First-principles data

| formula | space group | system | theory | remark | result |
|---|---|---|---|---|---|
| CrGa<sub>4</sub> | Im-3m | - | HSE12s | - | N(E) within ~0.4 eV of E<sub>F</sub> 0.146 states/eV per atom |
| BaMgBiF | P4/nmm | (100) surface, ending in BaMgBiF over BaMgBiF | r²SCAN+rVV10 | - | offset of occupied surface levels above the VB edge 0.22 eV; directionally averaged tensile surface stress -0.2 N/m |
| B<sub>9</sub>C<sub>2</sub>N<sub>9</sub> | R3m | - | r2SCAN | - | shear modulus 414 GPa; Young's modulus 920 GPa |
| Fe<sub>3</sub>Ir<sub>13</sub> | Amm2 | - | r2SCAN | - | density of states at the Fermi energy including spin-orbit interaction 0.82 per eV per atom; cohesive energy with SOC 6.12 eV/atom |
| ordered In<sub>0.75</sub>Ga<sub>0.25</sub>P | R3m | point defect V<sub>P</sub><sup>×</sup> (site 3 of 8), 48-atom simulation cell | PBEsol+D3 | doubtful: the moment doesn't fit the electron count, so bands are partly filled on this k-mesh | total spin magnetic moment of the cell 0.661 μ_B; highest spin moment of any atom 0.046 μ_B |
| ZrZn<sub>2</sub>Ge | I4/mmm | - | r2SCAN | - | ΔE<sub>f</sub> -0.4 eV/atom |
| Sc<sub>2</sub>TiPd<sub>5</sub> | Pbam | - | r2SCAN | - | optical reflectivity R at 450 nm 46 %; optical reflectivity R at 550 nm 48 %; optical reflectivity R at 633 nm 49 %; optical reflectivity R at 650 nm 48 % |
| Ho<sub>2</sub>ZnS<sub>4</sub> | Pnma | - | r²SCAN shifted to the HSE06 gap | - | refractive index for 589 nm light polarised parallel to the a-axis 2.43; real part of the refractive index for E ∥ b at 589 nm 2.45; refractive index for 589 nm light polarised parallel to the c-axis 2.43 |
| LaY<sub>2</sub>Ni<sub>6</sub> | P6/mmm | - | r2SCAN | - | ħω_p 2.95 eV; square root of the mean-square Fermi velocity 4.07 ×10⁵ m/s; ρ<sub>0</sub> × λ 26.1 ×10⁻¹⁶ Ω m²; minimum plasma frequency 2.88 eV; ω<sub>p</sub>,max 2.98 eV; product of bulk resistivity and mean free path (ρ<sub>0λ</sub>) along the optimal axis 23.6 ×10⁻¹⁶ Ω m² |
| CsV<sub>2</sub>SbO<sub>8</sub> | P-3 | - | r²SCAN with spin–orbit coupling | - | hole-band spin splitting 0.00 meV; spin-splitting parameter α of the valence band 0.00 eV Å; conduction-band spin splitting 0.00 meV; conduction band spin splitting parameter α<sub>c</sub> 0.00 eV Å |
| Fe3Ni4Ir | C2/m | - | r2SCAN | - | μ_Ir 0.73 μ_B |
| AuCrSe<sub>4</sub> | P2/m | evaluated at temperature T = 300 K | r2SCAN | - | κ<sub>lat</sub> 12 W/(m·K); lattice thermal conductivity without isotope scattering 12 W/(m·K); lattice contribution to the thermal conductivity with 100 nm grains 6.8 W/(m·K); phonon thermal diffusivity 6.8 mm²/s; isochoric volumetric heat capacity 1.73 MJ/(m³ K); heat-capacity-weighted mean anharmonic linewidth relative to frequency (%) 0.65 |
| KNaHfCl<sub>6</sub> | P-31c | - | r²SCAN with spin–orbit coupling | - | electronic band gap at the r2SCAN+SOC level 4.75 eV |
| TlGdMnSe<sub>3</sub> | Cmcm | - | r²SCAN+rVV10 shifted to the HSE06 gap | - | calculated E<sub>onset</sub> − E<sub>g</sub> 0.22 eV; direct absorption edge (α = 10 μm⁻¹) 3.09 eV; coefficient of direct absorption for 589 nm light 0.00 per μm; ideal solar cell efficiency for a 0.5 μm thick absorber with direct absorption only 9.1 % |
| Li<sub>2</sub>PdAl | F-43m | - | r2SCAN | - | density of states at the Fermi energy 0.35 per eV per atom |
| K<sub>2</sub>UPuN<sub>4</sub> | P2/m | - | r2SCAN | - | number of 3p electrons per potassium atom in filled states 6.0; VBM-referenced center of mass of the occupied K 3p partial DOS -14.68 eV; number of 6d electrons per uranium atom in filled states 1.9; VBM-referenced center of mass of the occupied U 6d partial DOS -3.10 eV; number of 5f electrons per uranium atom in filled states 2.6; VBM-referenced center of mass of the occupied U 5f partial DOS -1.83 eV |
| RaNb<sub>2</sub>Xe<sub>5</sub>F<sub>22</sub> | Fmmm | - | r2SCAN | - | mean Bader basin volume V<sub>Bader</sub> of Ra 26.2 Å3; mean Bader basin volume V<sub>Bader</sub> of Nb 8.5 Å3; mean Bader basin volume V<sub>Bader</sub> of Xe 34.5 Å3; mean Bader basin volume V<sub>Bader</sub> of F 16.4 Å3 |
| K2GeF6 | P-3m1 | - | r2SCAN | - | electron eff. mass (ab plane) 0.64 m_0; m<sub>e</sub>* along c 0.73 m_0 |
| Np(OH)2Cl | P21/m | - | r²SCAN+U | - | unsigned on-site spin magnetic moment (Np, w/ SOC) 3.38 μ_B |
| Ca<sub>2</sub>GaVO<sub>6</sub> | P2<sub>1</sub>/c | - | r2SCAN | without LO-TO splitting | top zone-centre optical mode 799 cm⁻¹ |
| Cu2SnTe3 | Cc | P1 order | EV93 | - | N(E) within ~0.4 eV of E<sub>F</sub> 0.198 states/eV per atom |
| RbSmCdCl6 | P-31c | - | r²SCAN+rVV10 | 4f levels left out | calculated electronic band gap 4.8 eV |
| Sc<sub>4</sub>InGa<sub>3</sub>N<sub>8</sub> | P3m1 | - | DD-RSH-CAM | - | calculated maximum gap around the Fermi energy 2.769 eV; calculated energy of the lowest unoccupied state relative to the highest occupied state 2.769 eV |
| C<sub>8</sub>H<sub>10</sub>Cu<sub>2</sub>F<sub>4</sub>N<sub>4</sub>O<sub>2</sub> | P2<sub>1</sub>/c | - | r²SCAN+rVV10 | - | E<sub>hull</sub> 200 meV atom⁻¹; crystal binding energy relative to isolated atoms 4.63 eV/atom; D<sub>calc</sub> 2.43 g cm⁻³ |